r2SCAN meta-GGA run on WIr2In (P4/mmm), (110) facet, t_film = 8.1 Å finished: mean distance to the nearest neighbour = 2.665 Å, distance between the film's outermost nuclei = 7.197 Å, shortest distance between two atoms = 2.552 Å